First-principles data

Compound & Symmetry & Case & Functional & Remark & Absolute Seebeck coefficient S(T = 900 K) at doping level N = 1e+18 cm⁻³ [μV K⁻¹] & Absolute Seebeck coefficient S(T = 900 K) at doping level N = 1e+19 cm⁻³ [μV K⁻¹] & Absolute Seebeck coefficient S(T = 900 K) at doping level N = 1e+20 cm⁻³ [μV K⁻¹] & Absolute Seebeck coefficient S(T = 900 K) at doping level N = 1e+21 cm⁻³ [μV K⁻¹] \\
\hline
SrBiO3 & R3 & holes & r²SCAN+SOC & The holes are so heavy that they may hop rather than move in bands, which the calculation assumes & 856 & 658 & 459 & 256 \\